With Tersoff (force field), we obtain for Si₇C in P4̄3m, #215 a cell volume V (8 atoms) of 135.7 Å³.
Calculations on 3R-WSe2 in R3m with GFN1-xTB (tight binding) (remark: doubtful: it relaxed to a cell whose proportions differ from the given one's by over 8%) yield a cell volume V (hexagonal axes, Z = 3) of 168.7 Å³ and a volume per atom of 18.75 Å³.
Calculations on InZn₃Cu₃ in Pmmm, #47 with r²SCAN yield a cell volume V (77 atoms) of 1115 Å³.
With r2SCAN+rVV10, we obtain for C₁₄H₁₇NO₃S in P2₁, #4 a cell volume V (Z = 2) of 637.9 Å³.
Calculations on Tl₂Ge₇S₈ in P2₁/c, #14 with vdW-DF3-opt2 yield a cell volume V (68 atoms) of 1549 Å³.
Calculations on GdMg₈Li₄ in C2/m, #12 with PBE+U yield a cell volume V of 593.8 Å³ and a number of formula units Z of 2.
With r²SCAN, we obtain for Au₅IrFe₂ in P4/mmm, #123 a cell volume V of 127.1 Å³, a number of atoms in the cell of 8 and a volume per atom of 15.89 Å³.
Calculations on Rh₂Fe₂Ba₂As₃P in C2, #5 with HSE06 yield a cell volume V of 397.0 Å³ and a number of formula units Z of 2.
Calculations on Mg₂SrP₂ in P3̄m1, #164 with r2SCANh yield a cell volume V of 116.0 Å³ and a number of formula units Z of 1.
With SevenNet-l3i5 (machine-learned potential), we obtain for Zr3CrIn2C2 in P3m1 a cell volume V of 137.3 Å³ and a number of atoms in the cell of 8.
With PBE+U, we obtain for Mn₃K₂Cs₂O₅ in P1̄, #2 a cell volume V (24 atoms) of 467.8 Å³.
Calculations on ordered Ba₀.₅Sr₀.₅CuO₄ in P1, #1 with SevenNet-0 (machine-learned potential) (remark: doubtful: it relaxed to a cell whose proportions differ from the given one's by over 8%) yield a cell volume V of 174.8 Å³ and a number of atoms in the cell of 12.
With r²SCAN, we obtain for Rh₂Ta in I4₁/amd, #141 a cell volume V of 357.4 Å³ and a number of formula units Z of 8.
Calculations on CuAu-I-type PdMn with TM yield a cell volume V (Z = 1) of 28.79 Å³.
With PBE, we obtain for SnGeO₃ in C2/c, #15 a cell volume V (40 atoms) of 616.8 Å³.
Calculations on AlNO4 in P3221 with PBE yield a cell volume V of 184.4 Å³, a number of formula units Z of 3 and a volume per atom of 10.24 Å³.
With PBE, we obtain for rock salt TaC in Fm3̄m, #225 a cell volume V (8 atoms) of 89.68 Å³.
With PET-OMat-S (machine-learned potential), we obtain for Ni₃PtMo₄ in P4/mmm, #123 a cell volume V (8 atoms) of 109.7 Å³.
With r²SCAN, we obtain for PdRb₂O₂ in Cmc2₁, #36 a cell volume V (Z = 4) of 367.1 Å³.
With PBE+U, we obtain for GaCrNi₂O₅ in P6₃/mmc, #194 a cell volume V of 199.4 Å³, a number of formula units Z of 2 and a volume per atom of 11.08 Å³.
With r²SCAN, we obtain for Be₅Hf in P6/mmm, #191 a cell volume V of 60.72 Å³ and a number of atoms in the cell of 6.
With r²SCAN, we obtain for ordered CaTa₀.₅Nb₀.₅N₂ in P2/m, #10 a cell volume V of 96.48 Å³, a number of atoms in the cell of 8 and a volume per atom of 12.06 Å³.
Calculations on BaAl2ZrO6 in R32 with SevenNet-l3i5 (machine-learned potential) yield a cell volume V (hexagonal axes, Z = 3) of 334.3 Å³ and a volume per atom of 11.14 Å³.
With r2SCAN+rVV10, we obtain for Ba₅Te₃F₄ in P4/mmm, #123 a cell volume V (Z = 1) of 339.5 Å³.